First-principles data

compound	symmetry	theory	result
Ba3Mg6Pt3Ag2Au	Fmm2, no. 42	DFT-PBEsol	cell volume 1417 Å³; number of formula units Z 4
Hf2ZrO6	P-3m1, no. 164	DFT-PBEsol	cell volume (Z = 1) 96.62 Å³; volume per atom 10.74 Å³
Rb2Cu3FeF12	P1	r²SCAN+U	cell volume (Z = 1) 268.4 Å³
sodium persulphate	P-1, no. 2	DFT-r2SCAN	cell volume (12 atoms) 153.0 Å³; volume per atom 12.75 Å³
SrYAgSe3	P2_1/m, no. 11	r²SCAN+rVV10	cell volume (12 atoms) 311.4 Å³
MgHfZnCd	Pmmm	GAM	cell volume 79.99 Å³; number of formula units Z 1
Li3Ga	Fm-3m, no. 225	DFT-r2SCAN	cell volume 254.7 Å³; number of atoms in the cell 16
Mo3Rh	Pm-3n, no. 223	DFT-PBEsol	cell volume (Z = 2) 119.7 Å³
Ba2ZrS4	I4/mmm, no. 139	r²SCAN+rVV10	cell volume (Z = 2) 387.7 Å³
GeSi3	P-3m1, no. 164	DFT-PBE	cell volume 169.6 Å³; number of formula units Z 2; volume per atom 21.20 Å³
BaBi3O4TeI	Pmn2_1, no. 31	DFT-r2SCAN	cell volume 468.2 Å³; number of formula units Z 2
RePd5	Cmmm, no. 65	MACE-MPA-0 (machine-learned potential)	cell volume (12 atoms) 182.3 Å³
Co3FeNi4	Cm, no. 8	PET-OMat-S (machine-learned potential)	cell volume (Z = 2) 174.5 Å³
TaNb9	P4/mmm, no. 123	MACE-MPA-0 (machine-learned potential)	cell volume 182.7 Å³; number of formula units Z 1
alpha-gallium mononitride	-	PET-OMAD-S+D3(BJ) (machine-learned potential)	cell volume (4 atoms) 44.74 Å³
LiPOS	P3m1, no. 156	DFT-PBEsol	cell volume (4 atoms) 50.71 Å³
Mg4ZnTe5	R3m, no. 160	vdW-DF2	cell volume (hexagonal axes) 1053 Å³; number of formula units Z 3; volume per atom 35.10 Å³
vanadium(III) oxyfluoride	P2_1/c, no. 14	CHGNet 0.3.0 (machine-learned potential)	cell volume 130.2 Å³; number of formula units Z 4
Ag2AuGaF6	C2/m, no. 12	DFT-PBEsol	cell volume (Z = 2) 279.2 Å³
V2InN	R3m, no. 160	PET-OMAD-S (machine-learned potential)	cell volume (hexagonal axes) 154.2 Å³; number of formula units Z 3
orthorhombic perovskite lanthanum gallium oxide	-	DFT-HSE06	cell volume 236.0 Å³; number of formula units Z 4
Al2SbAs	P4/mmm, no. 123	PET-OMat-S (machine-learned potential)	cell volume 85.46 Å³; number of formula units Z 1
KGa2Cl7	Pna2_1, no. 33	r²SCAN+rVV10	cell volume (40 atoms) 1080 Å³; volume per atom 27.00 Å³
TaNbAgNi	P4mm, no. 99	DFT (LDA)	cell volume (Z = 1) 60.94 Å³